{"compound": "Ta7B4C4", "space_group": "Immm", "method": "DFT (r2SCAN)", "calculated fundamental gap including spin–orbit effects [eV]": 0.00}
{"compound": "Rb2MnBr4", "space_group": "I4/mmm", "method": "r²SCAN+U+rVV10", "isochoric specific heat capacity (298 K) [J/g·K]": 0.314}